{"formula": "MgNa2SbI", "sg": "No. 129", "case": "H interstitial (H_i)", "xc": "r2SCAN, against HSE06's band edges", "position of the defect's donor level below E_CBM [eV]": 1.05, "acceptor level position above Ev [eV]": 0.73, "depth of the defect's deepest level from the nearer band edge [eV]": 0.73, "defect formation energy of interstitial hydrogen in the +1 charge state for EF at the top of the valence band [eV]": 1.09}
{"formula": "Sr4HfO6", "sg": "R-3c", "case": "interstitial Cu", "xc": "r2SCAN, against HSE06's band edges", "position of the defect's donor level below E_CBM [eV]": 0.89, "acceptor level position above Ev [eV]": 4.59, "depth of the defect's deepest level from the nearer band edge [eV]": 0.90}
{"formula": "Al4GeO8", "sg": "No. 14", "case": "Cl interstitial (Cl_i)", "xc": "r2SCAN, against HSE06's band edges", "position of the defect's donor level below E_CBM [eV]": 2.29, "acceptor level position above Ev [eV]": 4.15, "depth of the defect's deepest level from the nearer band edge [eV]": 2.29}
{"formula": "γ-Y2Si2O7", "sg": "No. 14", "case": "Li interstitial (Li_i)", "xc": "r2SCAN, against HSE06's band edges", "position of the defect's donor level below E_CBM [eV]": 0.71, "depth of the defect's deepest level from the nearer band edge [eV]": 0.71}
{"formula": "PdMgSm2O6", "sg": "No. 14", "case": "Co-for-Pd substitution (Co_Pd)", "xc": "r2SCAN, against HSE06's band edges", "remark": "4f levels left out", "position of the defect's donor level below E_CBM [eV]": 2.58, "acceptor level position above Ev [eV]": 1.76}
{"formula": "Al25Y2N27", "sg": "No. 44", "case": "Be-for-Al substitution (Be_Al)", "xc": "r2SCAN, against HSE06's band edges", "position of the defect's donor level below E_CBM [eV]": 3.58, "acceptor level position above Ev [eV]": 1.26, "depth of the defect's deepest level from the nearer band edge [eV]": 1.26}
{"formula": "Sc2Ti2O7", "sg": "C2/m", "case": "Ca on Sc's site", "xc": "r2SCAN, against HSE06's band edges", "position of the defect's donor level below E_CBM [eV]": 4.61, "acceptor level position above Ev [eV]": 1.10, "depth of the defect's deepest level from the nearer band edge [eV]": 1.10}